Simulation summary

monoclinic Th2Mn2Ge2C (C2/m, monoclinic)
functional: r²SCAN
D(EF) with spin-orbit interaction: 0.36 per eV per atom